Computed values

Crystal & Symmetry & Functional & Incompressibility [GPa] \\
\hline
SbAsSe4 & No. 2 & PET-OMAD-S+D3(BJ) (machine-learned potential) & 35 \\
Ru2Sb3Te & No. 6 & r2SCAN & 116 \\
Bi3ScS6 & No. 11 & r²SCAN+rVV10 & 46 \\
Ca5As4P4 & C2/m & r2SCAN & 51 \\
CoPt2Pd & No. 123 & PBEsol & 249 \\
TiWN2 & No. 7 & r2SCAN & 355 \\
ScPd5P & P4/mmm & PBEsol & 182 \\
Y5Sn2Bi2 & No. 64 & r²SCAN+rVV10 & 62 \\
TiIrZn & No. 62 & r2SCAN & 175 \\
Ca2GeSe3 & No. 71 & r²SCAN+rVV10 & 57 \\
chalcopyrite beryllium silicon nitride & - & r2SCAN & 238 \\
Mg2HfO4 & No. 12 & r2SCAN & 143 \\
BaSi2S5 & No. 122 & r2SCAN & 33 \\
MnGa2WO8 & No. 65 & r²SCAN+U & 207 \\
Te2O5 (ditellurium pentoxide) & No. 4 & r²SCAN+rVV10 & 56 \\
Cd3Zn2STe4 & No. 8 & PET-OMAD-S (machine-learned potential) & 46 \\